Simulation summary

[HSE] delafossite LaCuO2 (R-3m): bulk modulus in HSE06 = 107 GPa, shear modulus in HSE06 = 30 GPa, Young's modulus in HSE06 = 82 GPa [measured: bulk modulus = 154 GPa (delafossite, rhombohedral, powder, high-pressure XRD)]